{"compound": "Y3PdGe3", "space_group": "C2/m", "method": "r²SCAN", "ρλ along the worst axis [×10⁻¹⁶ Ω m²]": 36.6}
{"compound": "Cu4HfS4", "space_group": "I-42m, No. 121", "system": "hole transport", "method": "r2SCAN + spin-orbit coupling", "thermoelectric power at 900 K and a carrier density of 1e+18 cm⁻³ [μV/K]": 842, "thermoelectric power at 900 K and a carrier density of 1e+19 cm⁻³ [μV/K]": 644, "thermoelectric power at 900 K and a carrier density of 1e+20 cm⁻³ [μV/K]": 446, "thermoelectric power at 900 K and a carrier density of 1e+21 cm⁻³ [μV/K]": 252}